r2SCAN meta-GGA gives Mg2Zn9Zr (#166) a states at the Fermi level per eV per atom of its element (Zr 4d) of 2.38 and a states at the Fermi level per eV per atom of its element (Zn 3d) of 0.011.

r2SCAN meta-GGA gives Au2Sr2Zn3 (#12) a states at the Fermi level per eV per atom of its element (Sr 4d) of 0.75, a states at the Fermi level per eV per atom of its element (Au 5d) of 0.058 and a states at the Fermi level per eV per atom of its element (Zn 3d) of 0.007.

r2SCAN meta-GGA predicts that Ca6GaSi2 (Immm) has a states at the Fermi level per eV per atom of its element (Ca 3d) of 0.42, a states at the Fermi level per eV per atom of its element (Ga 4s) of 0.011, a states at the Fermi level per eV per atom of its element (Ga 4p) of 0.85 and a states at the Fermi level per eV per atom of its element (Si 3p) of 0.37.

r2SCAN meta-GGA gives GaNa3Np3S8 (#166) a states at the Fermi level per eV per atom of its element (Ga 4s) of 0.017, a states at the Fermi level per eV per atom of its element (Ga 4p) of 0.001, a states at the Fermi level per eV per atom of its element (Np 6d) of 0.068, a states at the Fermi level per eV per atom of its element (Np 5f) of 0.53 and a states at the Fermi level per eV per atom of its element (S 3p) of 0.065.

r2SCAN meta-GGA gives RuTe2Zr6 (#189) a states at the Fermi level per eV per atom of its element (Zr 4d) of 0.80, a states at the Fermi level per eV per atom of its element (Ru 4d) of 0.48, a states at the Fermi level per eV per atom of its element (Te 5s) of 0.009 and a states at the Fermi level per eV per atom of its element (Te 5p) of 0.045.

r2SCAN meta-GGA predicts that AuCo2Th2 (#65) has a states at the Fermi level per eV per atom of its element (Th 6d) of 0.71, a states at the Fermi level per eV per atom of its element (Th 5f) of 0.22, a states at the Fermi level per eV per atom of its element (Co 3d) of 0.88 and a states at the Fermi level per eV per atom of its element (Au 5d) of 0.078.

r2SCAN meta-GGA predicts that CaZn5 (#191) has a states at the Fermi level per eV per atom of its element (Ca 3d) of 0.58 and a states at the Fermi level per eV per atom of its element (Zn 3d) of 0.007.

r2SCAN meta-GGA gives Zr3Zn2Ga (Cmmm) a states at the Fermi level per eV per atom of its element (Zr 4d) of 1.00, a states at the Fermi level per eV per atom of its element (Zn 3d) of 0.010, a states at the Fermi level per eV per atom of its element (Ga 4s) of 0.012 and a states at the Fermi level per eV per atom of its element (Ga 4p) of 0.26.

r2SCAN meta-GGA gives Ba2AuIn12 (P4/nbm) a states at the Fermi level per eV per atom of its element (Ba 5d) of 0.38, a states at the Fermi level per eV per atom of its element (Au 5d) of 0.076, a states at the Fermi level per eV per atom of its element (In 5s) of 0.064 and a states at the Fermi level per eV per atom of its element (In 5p) of 0.28.

r2SCAN meta-GGA gives Al3Sb3Zr10 (#189) a states at the Fermi level per eV per atom of its element (Zr 4d) of 0.63, a states at the Fermi level per eV per atom of its element (Al 3p) of 0.11, a states at the Fermi level per eV per atom of its element (Sb 5s) of 0.004 and a states at the Fermi level per eV per atom of its element (Sb 5p) of 0.063.

r2SCAN meta-GGA gives Mg5Pt4Sn (#123) a states at the Fermi level per eV per atom of its element (Pt 5d) of 0.10, a states at the Fermi level per eV per atom of its element (Sn 5s) of 0.077 and a states at the Fermi level per eV per atom of its element (Sn 5p) of 0.33.

r2SCAN meta-GGA predicts that LaAu2Ge2 (I4/mmm) has a states at the Fermi level per eV per atom of its element (La 5d) of 0.37, a states at the Fermi level per eV per atom of its element (La 4f) of 0.11, a states at the Fermi level per eV per atom of its element (Au 5d) of 0.080, a states at the Fermi level per eV per atom of its element (Ge 4s) of 0.034 and a states at the Fermi level per eV per atom of its element (Ge 4p) of 0.25.

r2SCAN meta-GGA gives AuBa6Zn5 (#65) a states at the Fermi level per eV per atom of its element (Ba 5d) of 1.00, a states at the Fermi level per eV per atom of its element (Au 5d) of 0.062 and a states at the Fermi level per eV per atom of its element (Zn 3d) of 0.006.

r2SCAN meta-GGA gives Ge3Nd4Rh4 (#15) a states at the Fermi level per eV per atom of its element (Nd 5d) of 0.45, a states at the Fermi level per eV per atom of its element (Rh 4d) of 0.35, a states at the Fermi level per eV per atom of its element (Ge 4s) of 0.017 and a states at the Fermi level per eV per atom of its element (Ge 4p) of 0.33.

r2SCAN meta-GGA gives GaIn3Zr12 (#123) a states at the Fermi level per eV per atom of its element (Zr 4d) of 0.77, a states at the Fermi level per eV per atom of its element (In 5s) of 0.013, a states at the Fermi level per eV per atom of its element (In 5p) of 0.20, a states at the Fermi level per eV per atom of its element (Ga 4s) of 0.015 and a states at the Fermi level per eV per atom of its element (Ga 4p) of 0.20.

r2SCAN meta-GGA gives CaNi4Zn (#187) a states at the Fermi level per eV per atom of its element (Ca 3d) of 0.12, a states at the Fermi level per eV per atom of its element (Ni 3d) of 1.21 and a states at the Fermi level per eV per atom of its element (Zn 3d) of 0.020.